Simulation summary

Within r2SCAN shifted to the HSE06 gap, rhombohedral AgCl₆Ru (R3̄) is found to have a no(589 nm) of 2.08 and a refractive index at 589 nm for light polarized along c of 2.06.
Within r2SCAN+U shifted to the HSE06 gap, rhombohedral Ba₂CoLa₂O₁₂Te₂ (R3̄) is found to have a no(589 nm) of 2.06 and a refractive index at 589 nm for light polarized along c of 2.01.
Within r2SCAN+rVV10 shifted to the HSE06 gap, monoclinic CeScTe₄Tl₂ (P2/m) is found to have a refractive index for 589 nm light polarised parallel to the b-axis of 3.81, a 589 nm refractive index for polarization 45° off the c-axis of 3.93 and a n (λ = 589 nm, E at 28° to a) of 3.97.
monoclinic Br₂CdITl (P2₁/m) was studied in r2SCAN+rVV10 shifted to the HSE06 gap, where its refractive index for 589 nm light polarised parallel to the b-axis equals 2.19, its 589 nm refractive index for polarization 19° off the c-axis equals 2.20 and its n (λ = 589 nm, E at 11° to a) equals 2.26.